First-principles data

Formula & Symmetry & Theory & Average partial charge on copper by Bader partitioning [e] & Average partial charge on cobalt by Bader partitioning [e] & Average partial charge on sulfur by Bader partitioning [e] \\
\hline
CuCoS$_2$ & P2$_1$/m, No. 11 & r²SCAN & 0.40 & 0.82 & -0.61 \\